Computed values

Experimentally, TeO3 (R-3c) at ambient pressure has a standard entropy of 63.48 J/(mol K) (298 K). At the DFT-r2SCAN level, beta-tellurium trioxide (TeO3) (under 2 GPa) shows an entropy at 298.15 K of 60.12 J/(mol K).
At the DFT-r2SCAN level, Y5MgGa4 (space group P4/mmm) shows an energy above hull of 109 meV/atom, a cohesive energy of 3.91 eV/atom, a states at Fermi level of 0.47 per eV per atom, an unenhanced Sommerfeld coefficient of 11.2 mJ/(mol K²) and a density of 5.26 g/cm³.